## Ba2MnPuSe5 (Cmc21)
r2SCAN+rVV10 results
μ_Mn: 4.10 μB
μ_Pu: 4.40 μB